Simulation summary

We ran r2SCAN+U on MnCmGeO5 (P-1) and found that its unit-cell volume is 197.1 Å³, its number of atoms in the cell is 16 and its volume per atom is 12.32 Å³.
When SrOs<sub>2</sub>O<sub>6</sub> (#162) is calculated with HSE12, the unit-cell volume (9 atoms) is 123.9 Å³.
When Fe<sub>2</sub>Al<sub>2</sub>Si (#164) is calculated with mBEEF, the unit-cell volume is 63.62 Å³, the number of formula units Z is 1 and the volume per atom is 12.72 Å³.
We ran SevenNet-0 (machine-learned potential) on diopside (CaMgSi<sub>2</sub>O<sub>6</sub>) and found that its unit-cell volume (40 atoms) is 456.2 Å³ and its volume per atom is 11.41 Å³.
We ran PET-OMAD-S (machine-learned potential) on HfPd<sub>2</sub>Cu (#123) and found that its unit-cell volume (Z = 1) is 60.32 Å³.
When Sr<sub>2</sub>TiIrO<sub>6</sub> (#124) is calculated with DFT-PBE, the unit-cell volume (20 atoms) is 247.3 Å³.
When orthorhombic Al<sub>2</sub>W<sub>3</sub>O<sub>12</sub> is calculated with r2SCAN0, the unit-cell volume (68 atoms) is 1033 Å³.
We ran vdW-DF2 on MnFeCo<sub>3</sub>Ni<sub>3</sub> (#65) and found that its unit-cell volume (32 atoms) is 382.8 Å³.
We ran SevenNet-l3i5 (machine-learned potential) on Sc<sub>3</sub>Ag<sub>2</sub>RhGe<sub>3</sub> (#38) and found that its unit-cell volume is 325.7 Å³ and its number of formula units Z is 2.
We ran r2SCANh on Ag<sub>23</sub>PbHgO<sub>4</sub>(PO<sub>4</sub>)<sub>7</sub> (#1) and found that its unit-cell volume (Z = 1) is 889.6 Å³ and its volume per atom is 13.90 Å³.
We ran SevenNet-0 (machine-learned potential) on Zr4CP4 (I4/mmm) and found that its unit-cell volume (18 atoms) is 444.6 Å³ and its volume per atom is 24.70 Å³.
When Zr2Pb (I4/mcm) is calculated with DFT-PBEsol, the unit-cell volume (Z = 4) is 277.5 Å³ and the volume per atom is 23.13 Å³.